Formula	Theory	Remark	Work of separation [J/m²]
cubic LaS(100)/tetragonal TeO2(101) junction	r²SCAN+rVV10	this method failed a lab check: work of separation	2.70